Mn2P4O13 in C222_1, no. 20
functional: r²SCAN+U
conduction-band effective mass: 6.20 m0

LiAcTh2N4 in Cmcm
functional: r²SCAN
average Bader charge of Li: 0.85 e
average Bader charge of Ac: 2.00 e
average Bader charge of Th: 2.35 e
average Bader charge of N: -1.88 e